r2SCAN+rVV10 predicts that monoclinic CuNpCl5 (C2/c) has an effective electron mass at 7° to the [101] direction of 3.9 m₀, an effective electron mass at 7° to the [10−1] direction of 15 m₀ and an effective mass of electrons along the crystallographic b axis of 18 m₀.